At the DFT-PBEsol level, Y2In2GaN5 in No. 12 shows a unit cell volume (Z = 2) of 251.9 Å³. At the DFT-PBEsol level, In2Ga2N3As in No. 6 shows a unit cell volume of 126.0 Å³ and a number of formula units Z of 1. According to vdW-DF-C09, rock-salt SnAs in Fm-3m has a unit cell volume (Z = 4) of 193.4 Å³. At the DFT-r2SCAN level, YBi2O4Br in No. 123 shows a unit cell volume (8 atoms) of 139.4 Å³. At the r2SCAN+rVV10 level, oxammite ((NH4)2C2O4·H2O) shows a unit cell volume of 296.8 Å³, a number of atoms in the cell of 38 and a volume per atom of 7.810 Å³. According to DFT-PBE, Zr2SSe3 in C2 has a unit cell volume of 823.6 Å³ and a number of formula units Z of 4. At the revPBE+D3 level, Pb2(VO)3(SeO3)5 in No. 62 (remark: D3 may have made this false) shows a unit cell volume (Z = 4) of 1662 Å³. At the DFT-r2SCAN level, Ti3Al in P63/mmc shows a unit cell volume of 132.5 Å³ and a number of atoms in the cell of 8. At the DFT-PBEsol level, CdZn3O4 in Pmm2 shows a unit cell volume of 101.6 Å³, a number of formula units Z of 1 and a volume per atom of 12.70 Å³. At the DFT-PBEsol level, Hf3Ir in No. 223 shows a unit cell volume of 148.7 Å³ and a number of formula units Z of 2. According to DFT-HSE06, W2Co2NiRh in C2 has a unit cell volume (Z = 2) of 150.2 Å³. At the DFT-PBEsol level, CaBiTeSeBr in No. 12 shows a unit cell volume of 650.3 Å³ and a number of formula units Z of 4. At the rVV10 level, Sn3MgO4 in P4mm shows a unit cell volume of 146.6 Å³ and a number of atoms in the cell of 8. At the DFT-PBEsol level, RbKNaSb in No. 187 shows a unit cell volume of 308.4 Å³ and a number of atoms in the cell of 8. According to r2SCAN+rVV10, Ge2HI in No. 156 has a unit cell volume (4 atoms) of 99.96 Å³. According to PET-OMAD-S (machine-learned potential), HgSnS in No. 156 has a unit cell volume (Z = 1) of 73.57 Å³. At the optB88-vdW level, LiCuClBr in No. 156 shows a unit cell volume of 88.34 Å³ and a number of formula units Z of 1. At the DFT-r2SCAN level, HfPdGa2 in No. 62 shows a unit cell volume (Z = 4) of 262.1 Å³. At the PET-OMat-S (machine-learned potential) level, PtCu in No. 38 shows a unit cell volume (4 atoms) of 58.67 Å³. At the rev-vdW-DF2 level, Sb3GaSe3STe2 in No. 8 shows a unit cell volume (Z = 2) of 549.1 Å³. According to N12, Ta3W2Mo in No. 123 has a unit cell volume of 98.92 Å³ and a number of atoms in the cell of 6. At the DFT-r2SCAN level, PtSn4 in No. 68 shows a unit cell volume (20 atoms) of 479.0 Å³. At the MACE-MPA-0 (machine-learned potential) level, K4OBrI in I4mm shows a unit cell volume of 477.6 Å³ and a number of atoms in the cell of 14. At the DFT-PBEsol level, Na2CdSiO4 in No. 20 shows a unit cell volume (32 atoms) of 455.6 Å³. According to DFT-HSE06, V4GaC2As in No. 187 has a unit cell volume of 92.36 Å³, a number of atoms in the cell of 8 and a volume per atom of 11.54 Å³. At the RPBE level, rhombohedral lithium metaniobate in No. 161 shows a unit cell volume (hexagonal axes, Z = 6) of 344.3 Å³. According to r2SCAN+rVV10, orthorhombic SiSe2 in Ibam has a unit cell volume (Z = 4) of 335.9 Å³ and a volume per atom of 27.99 Å³. At the DFT-PBEsol level, HfFeH in No. 51 shows a unit cell volume of 64.87 Å³ and a number of formula units Z of 2. According to DFT-r2SCAN, Ca3ZnO in No. 74 has a unit cell volume of 442.4 Å³ and a number of atoms in the cell of 20. At the DFT (LDA) level, KRbSn2O3 in R-3m shows a unit cell volume (hexagonal axes, Z = 3) of 437.1 Å³ and a volume per atom of 20.81 Å³. According to PET-OMAD-S (machine-learned potential), WTiO4 in No. 65 has a unit cell volume of 128.9 Å³ and a number of atoms in the cell of 12. According to r2SCAN50, PbGe2Si5 in No. 121 has a unit cell volume (16 atoms) of 353.3 Å³ and a volume per atom of 22.08 Å³.